Computed values

| Crystal | Symmetry | Functional | Remark | Mean AM spin splitting at the HSE06 level [eV] |
|---|---|---|---|---|
| tetragonal LiMnO2 | I41/a | a study of an altermagnet's splitting in HSE06 (with r2SCAN+U's k-mesh correction) | from a coarse k-mesh | 0.179 |
| Li2CrVO4 | P4122 | a test of r2SCAN+U's magnetic order (no splitting calculated) | not an altermagnet | 0.000 |
| orthorhombic CoOF | Pmn21 | a study of an altermagnet's splitting in HSE06 (with r2SCAN's k-mesh correction) | from a coarse k-mesh | 0.066 |
| monoclinic VO(OH) | Pc | a test of r2SCAN+U's magnetic order (no splitting calculated) | not an altermagnet | 0.000 |